First-principles data

calcite-type GaBO$_3$ (space group #167), temperature: 300, mass of: Ga, mass: 27.0 | Boltzmann equation in r2SCAN, with Ga's mass set to 27 | relative coherence contribution to the lattice thermal conductivity at 300 K (BTE, r2SCAN, one element's mass changed) 1.98 % | r2SCAN BTE 4ph share of heat-carrying phonon scattering at T = 300 K with mass substitution on one element 4.0 % | Λ$_{50}$ at 300 K (phonon BTE, r2SCAN, mass of one element changed) 27.7 nm | κ$_{ph}$,a (300 K, r2SCAN BTE, modified mass for one atomic species) 27.85 W/(m K) | b-direction κ$_{ph}$ at 300 K from the Peierls–Boltzmann equation at the r²SCAN level, with one element assigned a different atomic mass 27.85 W/(m K) | lattice thermal conductivity along the c axis at 300 K (BTE, r2SCAN, one element's mass modified) 28.49 W/(m K)